First-principles data

Q: What does r²SCAN give for SrRh2InSi (space group P4/nmm)?
A: The unit-cell volume (10 atoms) is 194.1 Å³.

Q: What does HSE06 give for orthorhombic AsBiRb$_{4}$Sb$_{4}$ (space group Fmm2, orthorhombic)?
A: The unit-cell volume is 1753 Å³ and the number of formula units Z is 4.